GW (G0W0 from r²SCAN) gives LaCuW2O8 [P-1] a quasiparticle weight at valence top of 0.63 and a quasiparticle weight at conduction bottom of 0.76.

GW (G0W0 from r²SCAN) predicts that Sr3Cu2O5 [Immm, no. 71] has a quasiparticle weight at valence top of 0.67 and a quasiparticle weight at conduction bottom of 0.66.

GW (G0W0 from r²SCAN) gives BaAg2S2 [P-3m1] a quasiparticle weight at valence top of 0.76 and a quasiparticle weight at conduction bottom of 0.80.

GW (G0W0 from r²SCAN) gives Cu2ZnGeTe2S2 [C2] a quasiparticle weight at valence top of 0.69 and a quasiparticle weight at conduction bottom of 0.73.

GW (G0W0 from HSE06) predicts that AgHg2InS4 [Cm, no. 8] has a quasiparticle weight at valence top of 0.75 and a quasiparticle weight at conduction bottom of 0.79.